Within r²SCAN, hexagonal LiGaSi (#187) is found to have a unit-cell volume of 96.72 Å³, a number of formula units Z of 2 and a volume per atom of 16.12 Å³.
triclinic Sc4Hf6Co2Ni7 (#2) was studied in r²SCAN, where its unit-cell volume (19 atoms) equals 310.8 Å³.